Computed values

| Crystal | Space group | Theory | Remark | Energy of formation [eV per atom] |
|---|---|---|---|---|
| orthorhombic lutetium indium germanide (Lu₂InGe) | Amm2, orthorhombic | mBEEF | doubtful: it includes the strain energy of another functional's geometry | -0.61 |